a-Si₀.₃₆₃₆N₀.₁₈₁₈O₀.₄₅₄₅, Y-on-Si substitution (YSi) by HSE06 (remark: this method missed its lab check in oxides; a learned potential made the glass; HSE06 spreads holes too much in silica) => standard deviation over sites of the vertical charge transition level above the VBM, charge 0 to -1 0.49 eV
amorphous WO3, Ce on W's site by HSE06 (remark: this method missed its lab check; a learned potential made the glass) => standard deviation over sites of the vertical charge transition level above the VBM, charge 0 to -1 0.29 eV, standard deviation over sites of the vertical charge transition level above the VBM, charge -3 to -2 0.48 eV
a-Al₀.₄O₀.₆, interstitial B (Bᵢ) by HSE06 (remark: this method missed its lab check; a learned potential made the glass; only 2 of 6 sites gave a value) => standard deviation over sites of the vertical charge transition level above the VBM, charge +2 to +1 0.19 eV
a-Al₀.₂₅Hf₀.₁₂₅O₀.₆₂₅, P-on-Al substitution (PAl) by HSE06 (remark: this method missed its lab check; a learned potential made the glass) => standard deviation over sites of the vertical charge transition level above the VBM, charge +1 to +2 0.44 eV, standard deviation over sites of the vertical charge transition level above the VBM, charge +1 to 0 0.38 eV, standard deviation over sites of the vertical charge transition level above the VBM, charge 0 to +1 0.36 eV, standard deviation over sites of the vertical charge transition level above the VBM, charge -1 to 0 0.33 eV
amorphous Si2N2O, Pt on Si's site by HSE06 (remark: this method missed its lab check in oxides; a learned potential made the glass; only 3 of 6 sites gave a value; often inside a band) => standard deviation over sites of the vertical charge transition level above the VBM, charge 0 to +1 0.17 eV
amorphous ZnSnO3, Li on Zn's site by HSE06 (remark: this method missed its lab check; a learned potential made the glass) => standard deviation over sites of the vertical charge transition level above the VBM, charge 0 to -1 0.45 eV
a-Al₀.₅N₀.₅, N vacancy (VN) by HSE06 (remark: this method missed its lab check in oxides; a learned potential made the glass; only 3 of 6 sites gave a value; often inside a band) => standard deviation over sites of the vertical charge transition level above the VBM, charge 0 to -1 0.02 eV